First-principles data

1. monoclinic Ca2BiPtO6 (111) surface (space group P2_1/c, monoclinic), top layer O, then 3 O: r²SCAN specific surface energy 0.9 J m-2
2. cubic Nd3Cu3Bi4 (411) surface (space group I-43d, cubic): r²SCAN specific surface energy 1.0 J m-2
3. triclinic V5C2 (010) surface (space group P-1, triclinic): r²SCAN specific surface energy 3.0 J m-2
4. monoclinic Ca2HfO4 (11-1) surface (space group C2/m, monoclinic): r²SCAN specific surface energy 0.7 J m-2